{"compound": "Ba2Y4Se5S", "space_group": "C2/m", "method": "DFT (PBEsol)", "volume of the unit cell [Å³]": 615.7, "number of formula units Z": 2, "volume per atom [Å³]": 25.65}
{"compound": "hexagonal WNbS2Se2", "space_group": "P-6m2", "method": "optB88-vdW", "volume of the unit cell [Å³]": 122.6, "number of formula units Z": 1}